DFT results

Mg4Mn4Si3Ge (space group I4mm), +1.5% uniaxial strain along [110], other dimensions held by PET-OMat-S (machine-learned potential) (remark: not the ground state) -> lowest optical phonon at the zone centre (negative if imaginary) 109.5 cm⁻¹
tetragonal HfBaLi2O4 (space group I-42m) by MACE-MPA-0 (machine-learned potential) -> lowest optical phonon at the zone centre (negative if imaginary) 120.0 cm⁻¹
orthorhombic Ni4CoMn (space group Pmm2) by PET-OMat-S (machine-learned potential) -> lowest optical phonon at the zone centre (negative if imaginary) 99.43 cm⁻¹
LaCuIn (space group P63/mmc) by PBEsol -> lowest optical phonon at the zone centre (negative if imaginary) 25.18 cm⁻¹
HfIr2In (space group Fm-3m) by PET-OMAD-S (machine-learned potential) -> lowest optical phonon at the zone centre (negative if imaginary) 109.4 cm⁻¹
tetragonal Au4TiSc3 (space group P4/mmm) by MACE-MPA-0 (machine-learned potential) -> lowest optical phonon at the zone centre (negative if imaginary) 41.18 cm⁻¹
Zr5Ru3 (space group P4/mmm) by PBEsol -> lowest optical phonon at the zone centre (negative if imaginary) 63.26 cm⁻¹
BaFe2C2 (space group I4/mmm), +3% biaxial strain in the (001) plane, other dimensions held by MACE-MPA-0 (machine-learned potential) -> lowest optical phonon at the zone centre (negative if imaginary) 48.68 cm⁻¹
tetragonal CuZrHf (space group P4/nmm) by MACE-MPA-0 (machine-learned potential) -> lowest optical phonon at the zone centre (negative if imaginary) 67.82 cm⁻¹
monoclinic HgTi2Cl4 (space group C2/m), at 2 GPa by rVV10 -> lowest optical phonon at the zone centre (negative if imaginary) 17.87 cm⁻¹
rhombohedral Hf2CS (space group R3m) by PBEsol -> lowest optical phonon at the zone centre (negative if imaginary) 140.8 cm⁻¹
Nd2CuO4-type PdLa2O4, on the lattice of La2CuO4 by PET-OMat-S (machine-learned potential) -> lowest optical phonon at the zone centre (negative if imaginary) -124.8 cm⁻¹
hexagonal BaLiAs (space group P63/mmc) by PBEsol -> lowest optical phonon at the zone centre (negative if imaginary) 61.95 cm⁻¹
rhombohedral ordered ScTe0.5S0.5 (space group R3m) by PBEsol -> lowest optical phonon at the zone centre (negative if imaginary) 145.4 cm⁻¹
hexagonal Ni6MnMo (space group P-6m2) by MACE-MPA-0 (machine-learned potential) -> lowest optical phonon at the zone centre (negative if imaginary) 119.5 cm⁻¹
PtPd2 (space group P-3m1) by optB88-vdW -> lowest optical phonon at the zone centre (negative if imaginary) 72.57 cm⁻¹
tetragonal ZnAg2GeTe4 (space group I-42m) by LDA -> lowest optical phonon at the zone centre (negative if imaginary) 34.83 cm⁻¹
rhombohedral Sn4Cu2Ag (space group R-3m) by SevenNet-0 (machine-learned potential) -> lowest optical phonon at the zone centre (negative if imaginary) 40.83 cm⁻¹
Cd3ZnO4 (space group P-43m), +0.5% biaxial strain in the (110) plane by r2SCAN -> lowest optical phonon at the zone centre (negative if imaginary) 75.02 cm⁻¹
tetragonal PdLaAs (space group I41md) by SevenNet-l3i5 (machine-learned potential) -> lowest optical phonon at the zone centre (negative if imaginary) 32.33 cm⁻¹
orthorhombic Sc4As3Se (space group Cmmm) by PBEsol -> lowest optical phonon at the zone centre (negative if imaginary) 104.2 cm⁻¹
Ga6P4AsSb (space group P3m1) by r2SCAN -> lowest optical phonon at the zone centre (negative if imaginary) 39.24 cm⁻¹, mean lattice thermal conductivity at 300 K 24.97 W/(m K), lattice thermal conductivity across the c axis at 300 K 30.38 W/(m K), mean lattice thermal conductivity at 300 K with a single isotope of each element 25.77 W/(m K)
monoclinic Re3S2SeTe3 (space group Cm), at 6 GPa by rVV10 -> lowest optical phonon at the zone centre (negative if imaginary) 59.64 cm⁻¹
Rb2PdF3Br (space group Amm2) by r2SCAN -> lowest optical phonon at the zone centre (negative if imaginary) 45.35 cm⁻¹